r2SCAN predicts that MnNi15Zn4 in P4/mmm has a total spin moment of 10.61 μB per formula unit.

HSE06 gives Mg2Mo3O8 in P63mc a total spin moment of 0.00 μB per formula unit.

r2SCAN gives Ta4C2N in I4/mmm a total spin moment of 0.00 μB/formula unit.

r2SCAN gives Sm2Mg3Tl in R-3m (remark: 4f moments left out) a total magnetic moment per formula unit of 0.00 μB.

r2SCAN gives SrFeRhAs2 in I-4m2 a magnetic moment of 0.00 μB/formula unit.

vdW-DF3-opt2 gives rocksalt VN a magnetic moment per formula unit of 0.00 μB.

r2SCAN+rVV10 gives Sr(O2)Br2 in C2/m a total magnetic moment of 0.00 μB/formula unit.

r2SCAN+rVV10 predicts that Cs2Te in Pnma has a magnetic moment per formula unit of 0.00 μB.

HSE06 gives IrCr2PO8 in Cmmm (remark: doubtful; another spin order may be lower) a total spin moment of 4.00 μB/formula unit.

r2SCAN predicts that Sc16SnSi15O56 in R-3m has a net magnetic moment per formula unit of 0.00 μB.

r2SCAN+rVV10 predicts that Ga4TeSe3 in Cm has a net magnetic moment of 0.00 μB/formula unit.

LDA predicts that Cr4TlGa in P4/nmm has a total magnetic moment of 0.00 μB per formula unit.

HSE12s predicts that Pt3Fe3Cu2 in Cmmm (remark: another spin order may be lower) has a net magnetic moment of 11.24 μB/formula unit.

HSE12 gives Co2Pd3Ni4 in C2/m a net magnetic moment per formula unit of 8.56 μB.

r2SCAN+U gives NaFe21O32 in C2 a magnetic moment of 25.00 μB/formula unit.

PBEsol gives Ti2TaVSe8 in Cmm2 (remark: another spin order may be lower) a magnetic moment of 1.58 μB/formula unit.